Simulation summary

r2SCAN and r2SCAN+rVV10 run on NbTl3S4 in I-43m (remark: signs depend on the cell's orientation) finished: ionic Pockels coefficient r41 = 0.23 pm/V
PET-OMat-S (machine-learned potential) run on Li2Na2KRb3Te4 in Fmm2 finished: G_VRH = 8.67 GPa, VRH Young's modulus = 22.23 GPa, maximum phonon frequency at Γ (simulation cell) = 250.7 cm^-1, ΔH_mix relative to K2NaLiTe2 (P-4m2) and Rb2NaLiTe2 (P-4m2) = 1.932 meV/atom, Poisson's ratio from the Hill-averaged bulk and shear moduli = 0.281, polycrystalline longitudinal sound velocity = 2.898 km s⁻¹
r²SCAN run on Rh5Zr2As in Pbam finished: Im ε_inter at ħω = 3 eV = 23, Im ε_inter at ħω = 5 eV = 14
r²SCAN run on Ir2RhY3 in P4/mmm finished: Im ε_inter at ħω = 0.5 eV = 118, Im ε_inter at ħω = 0.75 eV = 69, Im ε_inter at ħω = 1 eV = 41, Im ε_inter at ħω = 1.25 eV = 27, Im ε_inter at ħω = 1.5 eV = 18, Im ε_inter at ħω = 2 eV = 9.4